TiTaMo2 (space group P4/mmm, No. 123) | r²SCAN | volume of the conventional unit cell 65.00 Å³ | number of atoms in the cell 4
La2PtAlPb2 (space group Imm2, No. 44) | revPBE | volume of the conventional unit cell 343.0 Å³ | number of atoms in the cell 12
TiWRu2 (space group P4/mmm, No. 123) | PET-OMAD-S (machine-learned potential) | volume of the conventional unit cell (4 atoms) 57.09 Å³ | volume per atom 14.27 Å³
MgCd2ZnTe4 (space group I-4) | r²SCAN | volume of the conventional unit cell 529.4 Å³ | number of formula units Z 2 | volume per atom 33.09 Å³
RbCuS (space group I4/mmm, No. 139) | r²SCAN | volume of the conventional unit cell 787.9 Å³ | number of formula units Z 8 | volume per atom 32.83 Å³
Ti4ZrN4 (space group I4/m, No. 87) | MACE-MPA-0 (machine-learned potential) | volume of the conventional unit cell (18 atoms) 201.9 Å³
Ga3Al2P5 (space group C2, No. 5) | PBEsol | volume of the conventional unit cell 405.2 Å³ | number of formula units Z 2
TiNbSb (space group I4mm, No. 107) | PET-OMat-S (machine-learned potential) | volume of the conventional unit cell (6 atoms) 112.7 Å³
C2H6N4Se2 (space group P21/c, No. 14) | HSE06+D3 | volume of the conventional unit cell (28 atoms) 321.0 Å³
Zr2VReGe2 (space group P-4m2, No. 115) | LDA | volume of the conventional unit cell (6 atoms) 97.38 Å³
K2PdH4 (space group I4/mmm, No. 139) | PBEsol | volume of the conventional unit cell (14 atoms) 253.5 Å³
MgZrRh (space group P4/nmm, No. 129) | HSE06 | volume of the conventional unit cell 108.6 Å³ | number of formula units Z 2
Sb2PTe3 (space group Cm) | r²SCAN+D3(BJ) | volume of the conventional unit cell (48 atoms) 1449 Å³ | volume per atom 30.18 Å³
SnPtO4 (space group Cmmm, No. 65) | rev-vdW-DF2 | volume of the conventional unit cell (Z = 2) 141.1 Å³ | volume per atom 11.76 Å³
CsRbLi2ZrSe4 (space group P2, No. 3) | PBEsol | volume of the conventional unit cell (9 atoms) 270.3 Å³ | volume per atom 30.03 Å³
CaLiAs (space group P-62m, No. 189) | PBE | volume of the conventional unit cell (Z = 3) 189.6 Å³
YAuIn5 (space group P4/mmm) | PET-OMAD-S (machine-learned potential) | volume of the conventional unit cell (7 atoms) 166.2 Å³
YMnInO5 (space group Pbam) | r²SCAN+U | volume of the conventional unit cell 381.4 Å³ | number of atoms in the cell 32
SmMgSb (space group I4/mmm, No. 139) | r²SCAN | volume of the conventional unit cell (Z = 4) 311.3 Å³ | volume per atom 25.94 Å³
Ca5AgZn2 (space group I4/mcm) | r²SCAN | volume of the conventional unit cell (32 atoms) 938.2 Å³
MnO2 (space group P2/m) | r²SCAN+U | volume of the conventional unit cell 183.6 Å³ | number of formula units Z 6
orthorhombic gadolinium scandium oxide | PBEsol | volume of the conventional unit cell (20 atoms) 245.9 Å³
zinc orthosilicate-I | r²SCAN+rVV10 | volume of the conventional unit cell (hexagonal axes, Z = 18) 1551 Å³
PtTe (space group R-3m, No. 166) | r²SCAN+rVV10 | volume of the conventional unit cell (hexagonal axes) 275.0 Å³ | number of atoms in the cell 12
Co4Mn4Si7PN16 (space group P1) | r²SCAN | volume of the conventional unit cell 331.8 Å³ | number of formula units Z 1
Al3VO6 (space group R32) | r²SCAN+U | volume of the conventional unit cell (hexagonal axes) 536.4 Å³ | number of atoms in the cell 60 | volume per atom 8.940 Å³
calcium dichloride (CaCl2) (space group Fm-3m, No. 225) | LDA | volume of the conventional unit cell (Z = 4) 279.3 Å³
Mn6IrPd (space group P-6m2, No. 187) | PBE | volume of the conventional unit cell 94.24 Å³ | number of formula units Z 1
ZrVCoSi2 (space group I-4m2) | r²SCAN+rVV10 | volume of the conventional unit cell 146.4 Å³ | number of atoms in the cell 10
Ba2MgAgAl4 (space group C2/m, No. 12) | r²SCAN | volume of the conventional unit cell 456.1 Å³ | number of formula units Z 2
HfMoSi (space group Pnma) | SevenNet-0 (machine-learned potential) | volume of the conventional unit cell (12 atoms) 200.1 Å³
MgSc3CrZr3N8 (space group P2/m, No. 10) | r²SCAN | volume of the conventional unit cell 179.8 Å³ | number of formula units Z 1 | volume per atom 11.24 Å³